Calculated properties

| Crystal | Symmetry | Method | Result |
|---|---|---|---|
| tetragonal PtPd6Mg | P4/mmm | r2SCAN meta-GGA | mean Mg Bader volume 5.3 Å3; mean Pd Bader volume 16.4 Å3; mean Pt Bader volume 17.0 Å3 |
| triclinic CdH10C8O12 | P-1 | r2SCAN+rVV10 | mean Cd Bader volume 14.5 Å3; mean H Bader volume 1.5 Å3; mean C Bader volume 7.3 Å3; mean O Bader volume 16.7 Å3 |
| tetragonal Ru3ZrSc2 | P4/mmm | r2SCAN meta-GGA | mean Sc Bader volume 10.1 Å3; mean Zr Bader volume 12.8 Å3; mean Ru Bader volume 22.3 Å3 |
| hexagonal Ga3Zr5Hf | P63/mcm | r2SCAN meta-GGA | mean Hf Bader volume 19.3 Å3; mean Zr Bader volume 17.7 Å3; mean Ga Bader volume 23.6 Å3 |